| Formula | Space group | Method | Remark | Net moment [μB/formula unit] |
|---|---|---|---|---|
| Rb2W(O2)4 | P21/c | r2SCAN+rVV10 | - | 0.00 |
| YRh3Tl2 | P-3m1 | r2SCAN | - | 0.00 |
| Sc4CoPd3 | P4/mmm | r2SCAN | - | 0.00 |
| Na4Ti3V2O12 | P-3 | PBE+U | another spin order may be lower | 2.00 |
| In2SnSe4 | Pnma | r2SCAN+rVV10 | - | 0.00 |
| RbKAuAs | P21/m | r2SCAN+rVV10 | - | 0.00 |
| Ti2TaVO8 | Pmm2 | PBE | another spin order may be lower | 1.54 |
| NaCr2F6 | P-1 | r2SCAN+U | the magnetic order is undecided | 7.00 |
| Li3Ag2AuGa4Al2O12 | Cmcm | r2SCAN | - | 0.00 |
| L10 FePt | P4/mmm | BEEF-vdW | - | 3.4 |
| Y3SiC | Cmcm | r2SCAN | - | 1.23 |
| NbCo2B | P21/c | r2SCAN | - | 0.00 |